First-principles data

Q: What does r2SCAN with HSE06 band edges give for antisite F on the O sublattice in Zr6SrO2F22 in #186 (site 2b at 1/3 2/3 0.35, in the growth that favours it most) (remark: further charges may be stable; The perfect crystal gains by a distortion that a defect or a carrier set off in another calculation, so it is probably unstable at 0 K, and these numbers are for the undistorted form)?
A: The E_f(q = +1, E_F = E_VBM) is -5.64 eV.

Task: estimate the r2SCAN+U result for PbFe2(P2O7)2 in P-1.
Answer: Curie temp. 31 K, magnetic transition temperature (MFA) 47 K, θ_CW -60 K and spin wave (SW) bandwidth W_SW 5.5 meV